According to DFT-r2SCAN, Mn3Rh (I4/mmm) (remark: metallic, and in good metals electrons carry most of the heat) has a bulk over shear modulus of 1.66, a longitudinal sound speed of 5.25 km/s, a transverse sound speed of 3.03 km/s, a mean sound speed of 3.37 km/s, a Debye temperature of 415 K and a minimum lattice thermal conductivity of 1.1 W/(m K).